tungsten diarsenide (P6_422, hexagonal); GGA-PBEsol; density of states N(E) averaged over approximately EF ± 0.2 eV: 0.477 states/eV per atom
SrMg6Al2 (P4/mmm), +0.75% biaxial strain in the (001) plane; TM; density of states N(E) averaged over approximately EF ± 0.2 eV: 0.384 states/eV per atom; strain energy Es: 0.493 meV per atom; mean in-plane stress σ∥ (positive = tensile): 0.419 GPa
HfWMn4 (F-43m), on the lattice of TiWMn4; r2SCAN-L; density of states N(E) averaged over approximately EF ± 0.2 eV: 1.490 states/eV per atom
Ti3Ru2In3 (P-62m, hexagonal); optPBE-vdW; density of states N(E) averaged over approximately EF ± 0.2 eV: 0.812 states/eV per atom
Ti3Se (Cmcm, orthorhombic); r²SCAN; density of states N(E) averaged over approximately EF ± 0.2 eV: 0.705 states/eV per atom
NiBi2 (Pa-3), (110) surface, 9.2 Å film; r²SCAN; density of states N(E) averaged over approximately EF ± 0.2 eV: 0.517 states/eV per atom
RuRh4Ga5 (P4/mmm, tetragonal), same cell size and shape as RuRh4Al5; r²SCAN; density of states N(E) averaged over approximately EF ± 0.2 eV: 0.260 states/eV per atom
HfNbSn (I4/mmm, tetragonal), (100) surface, t_film = 8.0 Å; rMS-RPBEl; density of states N(E) averaged over approximately EF ± 0.2 eV: 1.193 states/eV per atom
WPt (Pmma, orthorhombic), same cell size and shape as VPt; r²SCAN (remark: doubtful: the average over energy may be far from the value at the Fermi level itself, and can even change the other way); density of states N(E) averaged over approximately EF ± 0.2 eV: 0.548 states/eV per atom
Zr2PdSi2 (P4/mbm, tetragonal); r²SCAN; density of states N(E) averaged over approximately EF ± 0.2 eV: 0.369 states/eV per atom
Ta2Ti4CN2 (C2, monoclinic); AM05; density of states N(E) averaged over approximately EF ± 0.2 eV: 0.702 states/eV per atom
Cu2ZnSnSeTe3 (Cm, monoclinic), +3% (001) biaxial strain, out-of-plane dimension fixed; AM05; density of states N(E) averaged over approximately EF ± 0.2 eV: 0.112 states/eV per atom
FeCo2Pt (P4/mmm, tetragonal); r2SCAN-L; density of states N(E) averaged over approximately EF ± 0.2 eV: 0.836 states/eV per atom; average band velocity magnitude at EF: 3.731 10⁵ m/s; spin polarisation near the Fermi level: -60.05 %; maximum local spin moment: 2.849 Bohr magnetons
niobium subcarbide (P-3m1, trigonal), under biaxial strain of +2.25% in the (10-10) plane; HSE; density of states N(E) averaged over approximately EF ± 0.2 eV: 0.207 states/eV per atom; average band velocity magnitude at EF: 3.739 10⁵ m/s; strain energy Es: 16.48 meV per atom; mean in-plane stress σ∥ (positive = tensile): 9.265 GPa
Cr2Ir3 (I4/mmm, tetragonal); GGA-PBEsol; density of states N(E) averaged over approximately EF ± 0.2 eV: 0.922 states/eV per atom
InPtAl5 (P4/mmm, tetragonal); HISS (remark: doubtful: the k-mesh, or the interpolation on it, may be too coarse); density of states N(E) averaged over approximately EF ± 0.2 eV: 0.320 states/eV per atom
Sr2NiP (Amm2, orthorhombic), same cell size and shape as Ca2NiP; HSE12s; density of states N(E) averaged over approximately EF ± 0.2 eV: 0.543 states/eV per atom; average band velocity magnitude at EF: 3.170 10⁵ m/s
NiSn2 (Fm-3m, cubic); MS2; density of states N(E) averaged over approximately EF ± 0.2 eV: 0.386 states/eV per atom
Au3SnBi2 (I4/mmm, tetragonal); OFR2; density of states N(E) averaged over approximately EF ± 0.2 eV: 0.463 states/eV per atom
TaWCo6 (I4mm); PBEsol+SOC; density of states N(E) averaged over approximately EF ± 0.2 eV: 1.115 states/eV per atom
TaNbAsP (Pmm2, orthorhombic), -3% (001) biaxial strain, out-of-plane dimension fixed; HSE12s; density of states N(E) averaged over approximately EF ± 0.2 eV: 0.094 states/eV per atom; strain energy Es: 51.54 meV per atom; mean in-plane stress σ∥ (positive = tensile): -17.95 GPa
BaZn2GeGa (I4mm, tetragonal); LDA (VWN); density of states N(E) averaged over approximately EF ± 0.2 eV: 0.325 states/eV per atom
K2Cd (P6/mmm); r²SCAN; density of states N(E) averaged over approximately EF ± 0.2 eV: 0.807 states/eV per atom; average band velocity magnitude at EF: 5.436 10⁵ m/s
NbMoB2 (Amm2); M06-SX; density of states N(E) averaged over approximately EF ± 0.2 eV: 0.279 states/eV per atom; average band velocity magnitude at EF: 7.740 10⁵ m/s